| compound | symmetry | case | theory | remark | result |
|---|---|---|---|---|---|
| CaAu10Bi | Pmmm | - | r2SCAN meta-GGA | - | volume-specific absorption cross-section σ_abs/V of a small sphere in H₂O (400–700 nm) 23 μm²/μm³; volume-specific absorption cross-section σ_abs/V of a small sphere in H₂O (700–1350 nm) 4.2 μm²/μm³ |
| Ca2CdP2 | Cmc21 | - | r2SCAN meta-GGA | - | bulk-to-shear modulus ratio 1.56; longitudinal acoustic velocity 5.26 km s⁻¹; transverse acoustic velocity 3.10 km s⁻¹; Debye velocity 3.43 km s⁻¹; characteristic Debye temperature Θ 355 K; κ_min 0.77 W m⁻¹ K⁻¹ |
| Li2PdSe2 | Cmc21 | - | r2SCAN shifted to the HSE06 gap | - | refractive index n (λ → ∞) 2.81; high-frequency dielectric constant 7.92; real part of the complex refractive index at 589 nm 3.77; birefringence Δn at long wavelengths 0.772; birefringence (λ = 589 nm) 1.445; threshold energy for direct absorption of 1 per micrometer 1.99 eV |
| Lu2ScAuO6 | P-1 | - | r2SCAN meta-GGA | - | conduction-band effective mass 1.80 mₑ |
| BiAuOSe | P21 | - | r2SCAN meta-GGA | - | calculated direct band gap 1.41 eV; calculated Eg^SOC 1.14 eV |
| SrAu4Sb | F-43m | - | r2SCAN meta-GGA | - | DOS at the Fermi level (SOC included) 0.38 per eV per atom |
| Cu2CdSiTeSe3 | Cm | (110) surface, ending in half a plane of Cd over Se, from the bulk band edges | HSE06 hybrid DFT | - | surface ionisation energy 5.53 eV |
| Hf3TaC4 | Cmmm | - | r2SCAN meta-GGA | - | wavelength at the reflectance minimum 740 nm; reflectance R(λ_dip) 29 % |
| Bi2TiO5 | Cmc21 | - | HSE06 hybrid DFT | without LO-TO splitting | highest phonon wavenumber at q = 0 (without LO–TO splitting) 906 cm⁻¹ |
| Zn4SbP3Br4 | Cm | - | PET-OMAD-S+D3(BJ) (machine-learned potential) | without LO-TO splitting | highest phonon wavenumber at q = 0 (without LO–TO splitting) 454 cm⁻¹ |
| BiGaSe | P3m1 | - | r2SCAN+rVV10 | - | visible light transmittance of a 10 nm film 51 %; spectral width of the hyperbolic regime 1.36 eV; avg. Im ε_inter for λ from 800 to 2500 nm 0.10 |
| Pd2Cu9Au | P4/mmm | - | r2SCAN meta-GGA | - | rigidity modulus 56.5 GPa; Young's modulus E 152 GPa; Poisson coefficient 0.35; ρ 10.8 g/cm^3; bulk modulus of elasticity 167 GPa; elastic anisotropy index Aᵁ 1.2 |
| F-43m ZnSe(100) on Pmc21 InGaN2(100) [wurtzite (11-20)] | - | - | r2SCAN+rVV10 | - | work of separation (WoS) 1.55 J/m^2; shortest interatomic distance across the interface 1.92 angstrom; dipole potential step across the interface 0.0435 eV |
| SrAl2O4 (strontium aluminate) | P21 | - | r2SCAN meta-GGA | - | temperature coefficient of the valence band edge at 300 K (fixed lattice) 0.79 meV/K; zero-point shift ΔE_VBM without lattice expansion 425 meV; fixed-lattice ΔE_VBM(300 K) 571 meV |
| C14H15N5O | P-1 | - | r2SCAN+rVV10 | - | conduction-band effective mass 17.00 mₑ |
| TiIr3 contact to InGaAs2(001) | - | - | r2SCAN with HSE06 band edges | this method failed its lab check | ΦBn -0.20 eV; ΦBp 0.72 eV |
| Sc4Ir2ZnGa | R-3m | - | r2SCAN meta-GGA | - | nearest-neighbour Sc–Ir distance 2.81 angstrom; nearest-neighbour Sc–Zn distance 2.81 angstrom; nearest-neighbour Sc–Ga distance 2.83 angstrom |
| Lu2WO6 | C2/c | - | r2SCAN meta-GGA | - | calculated direct band gap 2.76 eV; calculated Eg^SOC 2.64 eV |
| Sc3RuAl3Sn2 | P-62m | - | MACE-MPA-0 (machine-learned potential) | - | formation energy -0.59 eV atom⁻¹ |
| a-Al50N50 | - | zirconium replacing aluminum, averaged over sites | HSE06 hybrid DFT | this method missed its lab check in oxides; a learned potential made the glass; only 3 of 6 sites gave a value; often inside a band | vertical transition level (+1 → 0) relative to the valence band maximum 3.74 eV; E_CBM − ε_vert(+1→0) -0.16 eV |
| TiGa2 | I41/amd | - | r2SCAN meta-GGA | metallic, and in good metals electrons carry most of the heat | κel at 300 K from the Wiedemann–Franz relation 35 W m⁻¹ K⁻¹; bulk-to-shear modulus ratio 1.53; longitudinal acoustic velocity 5.70 km s⁻¹; transverse acoustic velocity 3.37 km s⁻¹; Debye velocity 3.73 km s⁻¹; characteristic Debye temperature Θ 447 K; κ_min 1.1 W m⁻¹ K⁻¹ |
| BaIr2Al2 | P4/nmm | - | r2SCAN meta-GGA | - | DOS at the Fermi level (SOC included) 0.34 per eV per atom |
| zinc-blende magnesium selenide | - | biaxial ε∥ = -0.8%, (001) plane | PET-OMat-S+D3(BJ) (machine-learned potential) | - | energy relative to the unstrained structure 0.414 meV per atom; ⟨σ∥⟩ (tension positive) -0.320 GPa |
| Rb2AgCl3 | Pnma | - | r2SCAN+rVV10 | - | phonon cutoff frequency 221 cm⁻¹; highest LO phonon frequency at Γ 216 cm⁻¹; average phonon frequency ⟨ω⟩ 107 cm⁻¹; first-moment Debye temperature 205 K; width of the widest forbidden frequency range between phonon bands 9 cm⁻¹; ZPVE 19.8 meV per atom |
| Au contact to CdS(10-10) | - | - | r2SCAN meta-GGA | - | interface energy per unit area 0.776 J/m^2 |
| Fe4Rh2Pd5 | C2/m | - | r2SCAN meta-GGA | - | Rh magnetic moment 0.89 μ_B |
| AgFe2S3 | P21/c | - | r2SCAN meta-GGA | - | separation of the two highest valence bands in the VBM spin channel 0.00 eV |
| BaIrTeO6 | P312 | - | r2SCAN meta-GGA | - | energy above the convex hull 25 meV per atom; energy of cohesion 4.75 eV atom⁻¹; ρ 6.57 g/cm^3; heat of formation with spin-orbit effects included -1.595 eV atom⁻¹ |
| NiAuPb2 | P-3m1 | biaxial ε∥ = -2.4%, (10-10) plane | r2SCAN meta-GGA | - | min. optical phonon freq. at Γ (imag. as negative) 73.74 cm⁻¹ |
| Ba2HfOS3 | Immm | - | r2SCAN meta-GGA | - | average self-force constant of Ba 73 N/m; average self-force constant of Hf 219 N/m; average self-force constant of O 130 N/m; average self-force constant of S 103 N/m |
| SrAg2PuCl8 | P-1 | - | r2SCAN+U | - | energy above the convex hull 43 meV per atom; ρ 4.02 g/cm^3 |
| SrIBr (strontium bromide iodide) | C2/m | - | r2SCAN+rVV10 | - | formation energy -2.14 eV atom⁻¹ |